With HSE06, we obtain for the point defect Ag_Al in wurtzite aluminum nitride an emission linewidth at 300 K for electron capture by the -1 charge state of 0.53 eV.
With r²SCAN+rVV10, we obtain for Ge2Hg3K2Te8 in C2, No. 5 an average K Bader charge of 0.81 e, an average Hg Bader charge of 0.16 e, an average Ge Bader charge of 0.46 e and an average Te Bader charge of -0.38 e.
Calculations on Co4Cu3Fe in Pmmm, No. 47 ((100) in-plane biaxial strain of +3%) with EAM (force field) yield an energy difference ΔE with respect to the unstrained lattice of 5.805 meV atom⁻¹ and a ⟨σ_∥⟩ (tension positive) of 2.280 GPa.
Calculations on CoCrO6Tl in P312, No. 149 with SevenNet-0 (machine-learned potential) yield a lowest optical phonon frequency at Γ (imaginary shown as negative) of -53.44 cm^-1.
With r²SCAN+rVV10 with HSE06 band edges, we obtain for In on Ga's site in luzonite-type In3GaAs4 in P-43m (in the growth that favours it most) (remark: Its formation energy is below zero at every Fermi level, so either the crystal takes up this defect in bulk, or a competing phase that would limit it isn't listed) a defect formation energy at mid-gap of -0.12 eV.
With HSE06, we obtain for FeLaO6Po in P-31c, No. 163 a calculated VBM–CBM gap of 2.73 eV.
With r2SCAN, we obtain for KIr(PO4)2 in C2/m an average Bader volume of K of 20.4 Å^3, an average Bader volume of Ir of 11.1 Å^3, an average Bader volume of P of 3.0 Å^3 and an average Bader volume of O of 15.4 Å^3.
Calculations on CrIrMnSi in F-43m, No. 216 with r2SCAN yield a DOS at the Fermi level (SOC included) of 0.37 per eV per atom and an E_coh (SOC) of 4.90 eV atom⁻¹.
With r²SCAN with HSE06 band edges, we obtain for Y2Au on top of aluminum arsenide (110) (remark: this method failed its lab check) a p-SBH of 1.56 eV.
With r²SCAN shifted to the HSE06 gap, we obtain for niningerite (magnesium sulfide) a lowest photon energy with direct absorption coefficient α_dir ≥ 10 μm⁻¹ of 5.42 eV, a direct absorption coefficient at 589 nm of 0.00 per μm and a η_max of an ideal 0.5 μm thick solar cell (direct transitions only) of 0.0 %.
Calculations on CuIr2Rh2 in Cm, No. 8 (external pressure of 5 GPa) with HISS yield a calculated VBM–CBM gap of 0.00 eV.
With r²SCAN+rVV10, we obtain for Tl3SbS4 in P-1 a splitting of the top two valence bands of 0.12 eV.
With r²SCAN+rVV10, we obtain for C17H12Cl2N2O2S2 in P-1 an average volume per atom of 11.2 Å³/atom.
Calculations on CoNiO6Sr2 in I4/mmm, No. 139 with HSE06 yield a calculated spin-resolved band gap (one channel) of 1.99 eV.
Calculations on cubic strontium fluoride (111) on a cubic rubidium hexachloroplatinate (111) substrate with r²SCAN+rVV10 with HSE06 band edges yield a ΔE_v (film relative to the substrate) of -1.88 eV and a ΔE_c (film relative to the substrate) of 4.18 eV.
Calculations on GePt2Si in P4/nmm, No. 129 with mBEEF yield an average volume per atom of 14.8 Å³/atom.